First-principles data

[DFT-r2SCAN] amorphous Cu61Ni18Ta13Zr8 (remark: a learned potential made the glass): mass per unit volume = 10.103 g/cm^3, mean coordination number = 12.156, avg. bond length = 2.641 Å, energy of formation = 0.009 eV/atom
[DFT-r2SCAN] trigonal Ca4Cr6LiO26Sr6 in No. 147: crystal density = 3.84 g/cm^3, energy above the convex hull of competing phases = 46 meV atom⁻¹, cohesive energy = 5.35 eV/atom, total density of states (TDOS) at EF = 0.36 per eV per atom
[r²SCAN+rVV10] amorphous Zn0.51Sn0.49O1.49 (remark: a learned potential made the glass): volumetric mass density = 6.20 g/cm^3
[r²SCAN+rVV10] amorphous Hf50Zr27Al13Nb10 oxide (remark: a learned potential made the glass): mass per unit volume = 7.177 g/cm^3, Young modulus = 135.945 GPa, mean coordination of the cations = 6.148, avg. bond length = 2.069 Å, energy of formation = -3.552 eV/atom
[DFT-r2SCAN] orthorhombic CrNaP2S6 in No. 43: crystal density = 2.31 g/cm^3, energy above the convex hull of competing phases = 16 meV atom⁻¹, cohesive energy = 3.62 eV/atom
[DFT-r2SCAN] orthorhombic Cu3PS2Se2 in No. 31: crystal density = 4.94 g/cm^3, energy above the convex hull of competing phases = 19 meV atom⁻¹, cohesive energy = 3.52 eV/atom
[DFT-r2SCAN] Al2Ti2SnSi2O13 in P312: crystal density = 3.96 g/cm^3, energy above the convex hull of competing phases = 54 meV atom⁻¹, cohesive energy = 6.26 eV/atom
[r²SCAN+rVV10] triclinic F2NbO4V in No. 2, no spin: crystal density = 4.23 g/cm^3, cohesive energy = 5.96 eV/atom
[DFT-r2SCAN] orthorhombic scandium monosilicate in No. 62: crystal density = 3.208 g/cm^3, mean nearest-neighbour (NN) spacing = 1.766 Å, lattice parameter along the a axis = 8.269 Å, cell parameter along the b axis = 6.442 Å, cell parameter along the c axis = 7.697 Å, mean radius of the first coordination shell around the scandium site = 2.079 Å [expt.: Sc2SiO5 (monoclinic C2/c): density = 3.52 g/cm³ (single crystal)]
[DFT-r2SCAN] rock salt magnesium selenide, +2.4% uniaxial strain along [001]: crystal density = 4.150 g/cm^3, mean nearest-neighbour (NN) spacing = 2.718 Å, shortest bond length from Mg to its first coordination sphere = 2.718 Å, largest Mg–ligand distance in the first coordination shell = 2.797 Å, mean ε_trans = -0.518 % [expt.: unstrained MgSe (rock salt, Fm-3m): density = 4.2 g/cm³]
[DFT-r2SCAN] orthorhombic Al4LaRhSi2Y in No. 38: crystal density = 4.45 g/cm^3, energy above the convex hull of competing phases = 274 meV atom⁻¹, cohesive energy = 4.65 eV/atom, total density of states (TDOS) at EF = 0.39 per eV per atom
[r²SCAN+U+rVV10] hexagonal manganic fluoride in No. 175: crystal density = 3.00 g/cm^3, energy above the convex hull of competing phases = 35 meV atom⁻¹ [expt.: MnF3 (triclinic, distorted rhombohedral, P-1): density = 3.66 g/cm³ (powder, X-ray diffraction)]
[r²SCAN+rVV10] amorphous Al0.52Y0.48O1.5 (remark: a learned potential made the glass): mass per unit volume = 4.214 g/cm^3, Young modulus = 125.922 GPa, mean coordination of the cations = 5.342, avg. bond length = 2.090 Å, energy of formation = -3.540 eV/atom
[DFT-r2SCAN] monoclinic CGa8 in No. 14: crystal density = 5.59 g/cm^3, energy above the convex hull of competing phases = 52 meV atom⁻¹, cohesive energy = 3.32 eV/atom, total density of states (TDOS) at EF = 0.15 per eV per atom
[DFT-r2SCAN] tetragonal As6Mg4NiRh6 in No. 119: crystal density = 7.78 g/cm^3, energy above the convex hull of competing phases = -2 meV atom⁻¹, cohesive energy = 4.28 eV/atom, total density of states (TDOS) at EF = 0.36 per eV per atom
[DFT-r2SCAN] ZnN in F-43m: crystal density = 5.697 g/cm^3, mean nearest-neighbour (NN) spacing = 1.959 Å, lattice parameter along the a axis = 4.523 Å, average of the 4 shortest interatomic distances from the Zn site = 1.959 Å